Computed values

InGa3AlP5 (space group R3m, rhombohedral); GGA-PBEsol; cell volume (hexagonal axes) 635.5 Å³; number of atoms in the cell 30
CoCu8 (space group I4/mmm, tetragonal); HSE; cell volume 217.3 Å³; number of formula units Z 2; volume per atom 12.07 Å³